## Cd2SnSiAs4 (I-4)
PET-OMAD-S (machine-learned potential) results
lowest optical phonon at the zone centre (negative if imaginary): 40.83 cm⁻¹

## AgAuNa2S2 (P-6m2, #187)
DFT (r2SCAN) results
lowest optical phonon at the zone centre (negative if imaginary): 36.51 cm⁻¹